Zr₃N₂ (space group R3̄m)
functional: SOGGA
unit cell volume (hexagonal axes): 211.9 Å³
number of formula units Z: 3